{"compound": "ordered Cd0.5Zn0.5Te", "space_group": "P3m1, No. 156", "method": "MACE-MPA-0 (machine-learned potential)", "bulk modulus [GPa]": 39}
{"compound": "TaMnIr2", "space_group": "Pmmm, No. 47", "system": "under 2 GPa pressure", "method": "GGA-PBEsol", "remark": "not the ground state", "longest distance from Mn to its first shell of neighbours [Å]": 2.738, "change in volume [%]": -0.699}
{"compound": "C16H14N4NiO6S4", "space_group": "P-1, No. 2", "method": "r2SCAN+rVV10", "mean electron mass [electron masses]": 3.70}
{"compound": "huntite-type samarium ferroborate(01-12) surface", "system": "top layer half a plane of O, then FeB, half a plane of O and O", "method": "r2SCAN+U", "surface energy [J/m²]": 1.09}
{"compound": "strontium monofluorophosphate", "space_group": "P2_1/c, No. 14", "method": "r²SCAN", "shear modulus [GPa]": 32.9, "Young's modulus [GPa]": 83.2, "Poisson ratio": 0.26, "density [g/cm³]": 3.77, "hydrostatic bulk modulus [GPa]": 55.9, "universal anisotropy index": 0.89}
{"compound": "Hf2Co3Si4", "space_group": "P21/c", "system": "(001) surface, 7.2 Å film", "method": "HSE", "density of states within about 0.2 eV of the Fermi level [states/eV per atom]": 0.350}
{"compound": "SrYNi2Ge4", "space_group": "Amm2", "method": "r²SCAN", "mean Bader basin volume (Sr) [Å³]": 17.4, "mean Bader basin volume (Y) [Å³]": 16.1, "mean Bader basin volume (Ni) [Å³]": 15.0, "mean Bader basin volume (Ge) [Å³]": 21.3}
{"compound": "Al2Si4O10(O2)", "space_group": "P-1, No. 2", "method": "HSE", "theoretical layer band gap [eV]": 5.73}